Zr3Ni4 [I4/mmm] | r2SCAN | unit cell volume 217.1 Å³ | number of atoms in the cell 14